Computed values

DFT-r2SCAN run on β-Si3N4/Si(111) interface with Al substituted for Si, 0.49×10¹⁴ per cm² (remark: an idealized interface; this method failed its lab check) finished: segregation energy (from the interior of Si) = -1.00 eV
r2SCAN+rVV10 run on SnBa2Se2S2 in P2_1/m, No. 11 finished: bulk over shear modulus = 2.02, longitudinal sound speed = 3.37 km/s, transverse sound speed = 1.84 km/s, mean sound speed = 2.05 km/s, Debye temperature = 195 K, minimum lattice thermal conductivity = 0.40 W/(m K)
r2SCAN+U run on CrFeO3 in R-3, No. 148, (10-11) slab, top layer O, then Fe finished: outer atoms move out from slab middle (O) = -0.10 Å
DFT-r2SCAN run on Ti3CN2 in P4/nmm, No. 129, (100) slab, 6.0 Å film finished: density of states within about 0.2 eV of the Fermi level = 0.466 states/eV per atom
DFT-r2SCAN run on K (potassium) in P6_3/mmc, No. 194 finished: formation energy = 0.0 eV per atom
DFT-r2SCAN run on ZnAuLa in P6_3/mmc, No. 194 finished: states at the Fermi level per eV per atom of its element (La 5d) = 1.03, states at the Fermi level per eV per atom of its element (La 4f) = 0.15, states at the Fermi level per eV per atom of its element (Au 5d) = 0.053, states at the Fermi level per eV per atom of its element (Zn 3d) = 0.005
DFT-r2SCAN run on SnAgPr in P6_3mc, No. 186 finished: states at Fermi level with spin-orbit coupling = 0.13 per eV per atom
r2SCAN shifted to the HSE06 gap with spin–orbit coupling run on ZnHgTe2 in R3m, No. 160 finished: refractive index at long wavelengths = 3.18, electronic permittivity = 10.1, refractive index at 589 nm = 3.50, birefringence at long wavelengths = 0.040, birefringence at 589 nm = 0.145, onset of direct absorption at 1 per μm = 0.59 eV